At the DFT-r2SCAN level, V5WRu2 in I4/mmm shows a states at the Fermi level per eV per atom of its element (V 3d) of 0.67, a states at the Fermi level per eV per atom of its element (W 5d) of 0.44 and a states at the Fermi level per eV per atom of its element (Ru 4d) of 0.35.
According to r²SCAN+rVV10, MoSSe on ZrS2 has a binding energy of 15.7 meV/Å², a spacing of 3.42 Å and an interface dipole of -0.0812 eV.
According to r²SCAN+U shifted to the HSE06 gap, layered lithium chromite in R-3m, No. 166 has an onset of direct absorption at 1 per μm of 5.14 eV, a calculated onset above band gap of 0.17 eV, an onset of direct absorption at 10 per μm of 5.38 eV, a direct absorption at 589 nm of 0.00 per μm and an efficiency of an ideal solar cell 0.5 μm thick by direct absorption of 0.0 %.
At the DFT-r2SCAN level, RbAu2F8 in P-1, No. 2 shows a sizes of spin moments (with spin-orbit coupling, Au) of 0.16 μB and a net spin moment (with spin-orbit coupling) of 0.84 μB per formula unit.
According to DFT-r2SCAN, Fe5Ga2B2(110) in Cmce, No. 64 (terminated by a half-occupied layer of Fe over Fe and B) has a surface energy of 1.95 J/m².
At the r²SCAN+U level, Fe3CrSn2(PO4)6 in R3 shows a site moments (Cr) of -2.35 μB.
At the DFT-HSE06 level, Ba4FeCoO6 in C2/m shows a net magnetic moment of 0.42 μB per atom.
According to r²SCAN+rVV10, C11H12O3 in P21 has a distance to the next valence band of 0.00 eV.
According to r²SCAN+rVV10, Rb2CuBr3(013) in Pnma, No. 62 (terminated by Cu over Rb) has an outer atoms move out from slab middle (Cu) of -0.60 Å.
According to r²SCAN+U, Sr3MgCoO6 in C2/c has a net magnetic moment of 0.09 μB per atom.
At the r²SCAN+rVV10 with HSE06 band edges level, the rhombohedral Sb2Te3(0001)/trigonal Tm2O2S(0001) heterojunction (remark: 4f levels left out) shows a valence offset (film less substrate) of 1.08 eV and a conduction offset (film less substrate) of -2.84 eV.
At the r²SCAN+U level, CuCoAlO4 in P4122, No. 91 shows a net magnetic moment of 0.00 μB per atom.